DFT results

When Ta$_{2}$ZnAl in Amm2, #38 (+3% (001) biaxial strain) is calculated with PET-MAD-S 1.6 (machine-learned potential) (remark: without LO-TO splitting), the ω$_{max}$(Γ) is 362 cm-1.